* Ag$_{2}$CaTe$_{2}$ (space group P$\bar{3}$m1): r2SCAN+rVV10 conventional cell volume (5 atoms) 135.5 Å³
* FePTe (space group P21/c): GGA-PBEsol unit cell volume (12 atoms) 192.9 Å³
* Sc$_{4}$Ca$_{3}$O$_{8}$ (space group C2/m): r²SCAN cell volume V 726.0 Å³, number of atoms in the cell 60
* In$_{3}$VTi$_{4}$ (space group I4/mmm): GGA-PBEsol cell volume (16 atoms) 278.8 Å³